{"compound": "N4PaSr2Y", "space_group": "P2/m", "method": "r²SCAN", "VB1–VB2 splitting [eV]": 0.29}
{"compound": "Sc4IrAg", "space_group": "F-43m", "method": "r²SCAN", "avg. Bader vol. (Sc) [Å^3]": 14.4, "avg. Bader vol. (Ir) [Å^3]": 35.1, "avg. Bader vol. (Ag) [Å^3]": 29.9}